DFT results

Calculations on barium titanate (210) [P4mm] with a La10Si8O3(10-10) [P6/mmm] overlayer with r2SCAN+rVV10 yield a shortest distance across of 1.72 Å and an interface dipole of -0.171 eV.
With r2SCAN+rVV10, we obtain for cobalt sulfarsenide (010) [Pca2_1] with a technetium(10-10) [P6_3/mmc] overlayer a shortest distance across of 2.34 Å and an interface dipole of -0.42 eV.
With r2SCAN+rVV10, we obtain for Cmcm CaAg(010) on P63/mmc K3Sb(0001), fit 4 a shortest distance across of 3.26 Å and an interface dipole of 1.50 eV.
Calculations on LaSb5O12(10-14) [R-3m] with an yttrium orthoaluminate (100) [Pnma] overlayer with r2SCAN+rVV10 yield a shortest distance across of 1.99 Å.